DFT results

Calculations on the (011) surface of C2H8Br3CuNO (P-1) (ending in 2 H over 2 H and C) with r2SCAN+rVV10 yield a site-projected magnetic moment of the outermost Cu atoms of 0.50 Bohr magnetons.
Calculations on the (0 0 1) face of MnHP₂O₇ (P2₁/c, monoclinic) (outermost layer Mn, subsurface HO₄) with r2SCAN+U yield a site-projected magnetic moment of the outermost Mn atoms of 3.23 Bohr magnetons.
Calculations on the (010) surface of Mn3Ni2RhP3 (Amm2) (ending in Mn over P) with r2SCAN yield a site-projected magnetic moment of the outermost Mn atoms of 3.87 Bohr magnetons.
With r2SCAN, we obtain for the (0 1 0) face of Y₂Co₃Si₅ (C2/c, monoclinic) (outermost layer Si, subsurface Si and Y₂Co₂) a site-projected magnetic moment of the outermost Co atoms of 0.11 Bohr magnetons.
With r2SCAN, we obtain for the (1 1 0) face of C15 GdAl₂ (outermost layer half a layer of Al, subsurface GdAl) a site-projected magnetic moment of the outermost Gd atoms of 7.37 Bohr magnetons.